Simulation summary

## Si3N4, Na interstitial migration, β-phase, 1+ charge state
RPA+ on HSE06's orbitals results
remark: In this method r2SCAN's two structures are level within 0.03 eV, so they probably aren't its own minimum and saddle, and its own barrier may be higher; this method missed its lab check
migration energy barrier in the [0 0 1] direction: 0.01 eV

## SrPdPtSn2 in P4/nmm
r²SCAN results
zz component of the Sr electric-field-gradient tensor in its principal axis system: 0.46 ×10²¹ V/m²
EFG asymmetry (Sr): 0.00
modulus of the strontium nuclear quadrupole coupling e²Qq/h: 3.37 MHz
maximum strontium nuclear quadrupole resonance (NQR) frequency: 0.562 MHz
zz component of the Pd electric-field-gradient tensor in its principal axis system: -2.08 ×10²¹ V/m²
EFG asymmetry (Pd): 0.00

## Sr2InTaO6 in I4/m, No. 87
r²SCAN results
energy above the convex hull: 7 meV per atom
cohesive energy per atom: 6.07 eV per atom
crystallographic density Dx: 7.01 g/cm^3
energy of formation including the spin-orbit interaction: -2.968 eV per atom

## KTa0.75Nb0.25O3/SrSnO3 interface grown on SrHfO3(001)
a dielectric-dependent hybrid + SOC results
remark: this method failed a lab check: barrier for electrons
CBO (SrSnO3 − KTa0.75Nb0.25O3): 0.230 eV

## monoclinic ZrO2 in P21/c, Hf on Zr's site next to N on O's site
HSE results
Eb (> 0 is attractive) for Hf_{Zr} (q = 0) + N_{O} (q = +4) ⇌ (Hf_{Zr}–N_{O}) (q = +4): 0.01 eV
Eb (> 0 is attractive) for Hf_{Zr} (q = 0) + N_{O} (q = +2) ⇌ (Hf_{Zr}–N_{O}) (q = +2): 0.04 eV
Eb (> 0 is attractive) for Hf_{Zr} (q = 0) + N_{O} (q = -1) ⇌ (Hf_{Zr}–N_{O}) (q = -1): 0.00 eV

## tetragonal InGaP2 (100) [zincblende (110)]/B1 MgO (100)
r²SCAN+rVV10 results
W_sep: 0.445 J/m²
shortest interatomic distance across the interface: 2.32 Å
interface dipole: 1.15 eV

## CrUS4 in P2/m, No. 10
r²SCAN+rVV10 results
mh* along b: 6.4 m_0

## MoBr3 in Pmmn, neutral Cu interstitial, 32-atom cell
rVV10 results
largest atomic shift in the host crystal: 0.235 Å